Q: What does HSE give for KFeO3 [R-3]?
A: The volume of the unit cell (hexagonal axes) is 400.7 Å³ and the number of atoms in the cell is 30.

Q: What does r²SCAN give for LiScZrS4 [Imma]?
A: The unit cell volume is 600.3 Å³ and the number of formula units Z is 4.

Task: estimate the r²SCAN result for SrCoHf2N4 [Cmcm].
Answer: conventional cell volume 407.0 Å³, number of atoms in the cell 32 and volume per atom 12.72 Å³

Task: estimate the r²SCAN result for TiAs [Fm-3m].
Answer: cell volume (Z = 4) 138.6 Å³

Q: What does vdW-DF-C09 give for W2SSe3 [P3m1]?
A: The cell volume is 116.9 Å³, the number of formula units Z is 1 and the volume per atom is 19.48 Å³.

Q: What does rev-vdW-DF2 give for TiP2O6F2 [P-3m1]?
A: The unit cell volume (11 atoms) is 141.3 Å³.

Task: estimate the r²SCAN result for TiPt5As [P4/mmm].
Answer: cell volume V (Z = 1) 111.6 Å³

Task: estimate the r²SCAN result for CsGeI3 [R3m].
Answer: conventional cell volume (hexagonal axes, 15 atoms) 668.4 Å³ and volume per atom 44.56 Å³

Q: What does HSEsol give for SrNdGaO4 [Aem2]?
A: The volume of the conventional unit cell is 354.2 Å³ and the number of atoms in the cell is 28.

Q: What does GFN1-xTB (tight binding) give for TiMoS3Se [P3m1] (remark: doubtful: it relaxed to a cell whose proportions differ from the given one's by over 8%)?
A: The cell volume (12 atoms) is 217.0 Å³.

Q: What does GGA-PBE give for Hf3VO8 [P-4m2]?
A: The unit cell volume is 131.3 Å³ and the number of atoms in the cell is 12.

Task: estimate the HSE result for MgCeNi2P2 [P-3m1].
Answer: cell volume V (6 atoms) 90.92 Å³

Q: What does GGA-PBE give for rock salt GeTe?
A: The volume of the unit cell (Z = 4) is 217.2 Å³.

Task: estimate the GAM result for BaInPdCd [R3m].
Answer: unit cell volume (hexagonal axes, Z = 3) 367.9 Å³ and volume per atom 30.66 Å³

Q: What does r²SCAN give for Sn2O3 [R-3]?
A: The cell volume (hexagonal axes) is 532.3 Å³ and the number of atoms in the cell is 30.

Q: What does GGA-PBEsol give for RbBiF6 [R-3]?
A: The volume of the unit cell (hexagonal axes) is 419.1 Å³ and the number of formula units Z is 3.